- Ag2 Ge1 Hg1 S1 Te3 (Cm): r2SCAN+rVV10 minimum germanium–sulfur bond distance d_min 2.22 Å, minimum silver–sulfur bond distance d_min 2.48 Å, minimum germanium–tellurium bond distance d_min 2.61 Å, minimum mercury–tellurium bond distance d_min 2.80 Å
- Co1 Ge1 U1 (P6_3/mmc): r2SCAN minimum cobalt–germanium bond distance d_min 2.44 Å, minimum uranium–cobalt bond distance d_min 3.00 Å
- LaNiRhGaSn (P4/nmm): r2SCAN minimum nickel–gallium bond distance d_min 2.45 Å, minimum nickel–tin bond distance d_min 2.54 Å, minimum rhodium–tin bond distance d_min 2.62 Å, minimum lanthanum–gallium bond distance d_min 3.26 Å
- Ag4 Sb1 Se4 (C2/m): r2SCAN+rVV10 minimum silver–selenium bond distance d_min 2.55 Å, minimum antimony–selenium bond distance d_min 2.81 Å
- Ba2 Ca1 F12 Mg3 (R-3m): r2SCAN minimum magnesium–fluorine bond distance d_min 1.94 Å, minimum calcium–fluorine bond distance d_min 2.43 Å, minimum barium–fluorine bond distance d_min 2.53 Å
- Cr1 F8 Li2 Tl1 (Cmmm): r2SCAN+U minimum chromium–fluorine bond distance d_min 1.89 Å, minimum lithium–fluorine bond distance d_min 1.97 Å, minimum thallium–fluorine bond distance d_min 2.06 Å
- Br6 Cd1 Mn1 Na2 (R3): r2SCAN+U+rVV10 minimum manganese–bromine bond distance d_min 2.67 Å, minimum cadmium–bromine bond distance d_min 2.74 Å, minimum sodium–bromine bond distance d_min 2.86 Å
- Ir4 Mn1 (I4/m): r2SCAN minimum manganese–iridium bond distance d_min 2.69 Å
- Ag1 Ca3 Pd8 (R3m): r2SCAN NN Pd–Pd separation 2.67 Å, minimum calcium–palladium bond distance d_min 3.02 Å, minimum palladium–silver bond distance d_min 3.04 Å
- Ti2IrPdCu2In2 (P-4m2): r2SCAN minimum titanium–copper bond distance d_min 2.67 Å, minimum titanium–iridium bond distance d_min 2.67 Å, minimum copper–indium bond distance d_min 2.70 Å, minimum palladium–indium bond distance d_min 2.70 Å
- Au6 Sc1 Y1 (Pmm2): r2SCAN NN Au–Au separation 2.88 Å, minimum scandium–gold bond distance d_min 2.89 Å, minimum yttrium–gold bond distance d_min 2.97 Å
- Ge1 Ru1 Tb1 (Pnma): r2SCAN minimum ruthenium–germanium bond distance d_min 2.51 Å, minimum terbium–ruthenium bond distance d_min 2.93 Å
- As1 Sc6 Se3 (P2_1/m): r2SCAN minimum scandium–selenium bond distance d_min 2.60 Å, minimum scandium–arsenic bond distance d_min 2.73 Å
- Ba2 Cu1 Pd1 Sn4 (Amm2): r2SCAN minimum copper–tin bond distance d_min 2.65 Å, minimum palladium–tin bond distance d_min 2.71 Å, minimum barium–tin bond distance d_min 3.58 Å
- B7 Cl7 Pr8 (P-1): r2SCAN NN B–B separation 1.63 Å, minimum praseodymium–boron bond distance d_min 2.50 Å, minimum praseodymium–chlorine bond distance d_min 2.89 Å
- Cu4 Ga1 Y5 (P4/mmm): r2SCAN minimum yttrium–copper bond distance d_min 2.99 Å, minimum yttrium–gallium bond distance d_min 3.07 Å